First-principles data

| formula | symmetry | case | theory | remark | result |
|---|---|---|---|---|---|
| F3 O1 Sb1(001) slab | No. 2 | outermost layer F, subsurface F and SbF, from the bulk band edges | HSE06 | - | CBM depth below vacuum 6.33 eV |
| monazite-type yttrium phosphate | - | T = 300 K | r2SCAN | - | a-axis lattice thermal conductivity of a single 100 nm grain 3.2 W/m-K; phonon thermal conductivity in the b direction inside one 100 nm grain 3.1 W/m-K; lattice thermal conductivity along the c axis within a single 100 nm grain 3.1 W/m-K |
| F6 K2 Sb1 | No. 136 | - | r2SCAN | - | n(K 3p) per atom summed over filled states 6.0; occupied K 3p band center relative to the valence band maximum -13.19 eV; n(Sb 5s) per atom summed over filled states 1.3; occupied Sb 5s band center relative to the valence band maximum -7.26 eV; n(Sb 5p) per atom summed over filled states 0.9; occupied Sb 5p band center relative to the valence band maximum -7.08 eV |
| O6 Os2 Zn1 | No. 136 | couplings: orders-hse06, transition: Néel, kelvin: 300 | HSE06 fit to orders, Monte Carlo | classical, and 1330 K with the quantum factor | antiferromagnetic ordering temperature T_N by HSE06 total-energy mapping 798 K |